r2SCAN predicts that Mo₆Te₈Th [No. 148] has a conventional cell volume (hexagonal axes) of 1134 Å³ and a number of atoms in the cell of 45.
r2SCAN predicts that TiRuRhIn [F-43m] has a volume of the unit cell (Z = 4) of 245.8 Å³.
r2SCAN gives BePtSi [No. 122] a cell volume of 339.1 Å³, a number of formula units Z of 8 and a volume per atom of 14.13 Å³.
r2SCAN predicts that Co3In [P21/m] has a unit cell volume (Z = 4) of 230.1 Å³.